HfSe2O8 (P-3m1, no. 164) | HSE06 | calculated layer band gap 6.00 eV
In2Te3 (Cm, no. 8) | HSE06 | calculated layer band gap 1.09 eV
La(NO3)3 (P21/c) | r2SCAN+rVV10 | calculated layer band gap 3.89 eV
FeOBr (Pmmn, no. 59) | HSE06 | calculated layer band gap 2.33 eV
AsSe2 (C2/m, no. 12) | r2SCAN+rVV10 | calculated layer band gap 1.05 eV | calculated layer least direct gap 1.66 eV
AuSbTe (P21/c) | r2SCAN+rVV10 | calculated layer band gap 0.86 eV | calculated layer least direct gap 1.46 eV | calculated layer band gap with spin-orbit coupling 0.74 eV
C2H5ClZn (Pbca, no. 61) | HSE06 | calculated layer band gap 4.96 eV